Calculated properties

[r2SCAN] AgNaF₄ (I4/mcm, tetragonal): total spin moment = 0.00 μB per formula unit
[r2SCAN] Sc4Ni2In3Si (Cmmm) (remark: the magnetic order is undecided): total magnetic moment = 0.09 μB per formula unit
[PBEsol+SOC] PuB₆ (plutonium hexaboride) (P4/mmm, tetragonal): total spin moment per formula unit = 0.00 μB
[PBEsol] La2Fe3CoGe4 (C222): total spin moment = 0.00 μB per formula unit
[HSE06] AsPO₄ (P1, triclinic): magnetic moment = 0.00 μB/formula unit
[r2SCAN] MnMg₁₃ (C2/m, monoclinic): net magnetic moment per formula unit = 0.00 μB
[r2SCAN] PdVTa₆ (I4/mmm, tetragonal): magnetic moment per formula unit = 0.00 μB
[r2SCAN] Li₅GeP₃ (Imm2, orthorhombic): total spin moment per formula unit = 0.00 μB
[HSE12s] CrNbHfN₃ (C2/c, monoclinic) (remark: another spin order may be lower): total magnetic moment = 3.16 μB/formula unit
[PBEsol] LiLa2Pb (Fm-3m): magnetic moment = 0.00 μB per formula unit
[HSEsol] WVO₄ (P1̄, triclinic): net moment per formula unit = 0.00 μB
[rVV10+SOC] VTe₂ (vanadium(IV) telluride) (P6₃mc, hexagonal) (remark: another spin order may be lower): magnetic moment per formula unit = 1.18 μB
[r2SCAN] Ga₉Pt₂Y₃ (Immm, orthorhombic): total spin moment per formula unit = 0.00 μB
[r2SCAN] CaLiBr₃Cl₂ (Pnma, orthorhombic): total spin moment per formula unit = 0.00 μB
[r2SCAN] YNi6Zn6 (Immm): net moment per formula unit = 0.00 μB
[r2SCAN] Ga₅Ge₃ (Pm, monoclinic): net moment per formula unit = 0.00 μB
[r2SCAN] GaZn₃O₄ (I4̄2m, tetragonal): magnetic moment per formula unit = 0.00 μB
[r²SCAN+rVV10] Pr₂CaTe₄ (P2/m, monoclinic) (remark: 4f moments left out): net magnetic moment per formula unit = 0.00 μB
[r2SCAN] Ga₃Fe₃Mn₂ (Pmmm, orthorhombic): magnetic moment = 13.49 μB per formula unit
[r2SCAN] Be₄AlHC₂O (P6₃mc, hexagonal): magnetic moment per formula unit = 0.00 μB
[PBEsol+SOC] MnCd₂Te₃ (P6₃mc, hexagonal) (remark: not the ground state): magnetic moment per formula unit = 5.00 μB
[r2SCAN] Ca₂PF (Pnma, orthorhombic): total spin moment per formula unit = 0.00 μB
[PBEsol] B2 NiMn (Pm-3m): total magnetic moment = 4.30 μB/formula unit
[r2SCAN] Ti₂In₃N₅ (I4/mmm, tetragonal): magnetic moment per formula unit = 0.00 μB
[r2SCAN] BeTiGe (I4/mmm, tetragonal): magnetic moment = 0.00 μB per formula unit
[r2SCAN] La₅Ge₂C₂ (Pbam, orthorhombic): magnetic moment per formula unit = 0.00 μB
[r²SCAN+rVV10] MoAl31Bi16Sb16 (C2): net magnetic moment per formula unit = 3.00 μB
[r²SCAN+rVV10] Cu₂YKP₂ (P3̄m1, trigonal): magnetic moment = 0.00 μB/formula unit
[r²SCAN+U+rVV10] CrNiRb₂Cl₆ (I4/mmm, tetragonal): total magnetic moment = 0.00 μB per formula unit
[r2SCAN] LaCa₃ (P4/nmm, tetragonal) (remark: the magnetic order is undecided): magnetic moment = 0.13 μB per formula unit
[r²SCAN+U] GaFeZn₆O₉ (P6₃/mmc, hexagonal): magnetic moment = 0.00 μB per formula unit
[r2SCAN] NiLaB₄ (Cmmm, orthorhombic): net moment = 0.00 μB per formula unit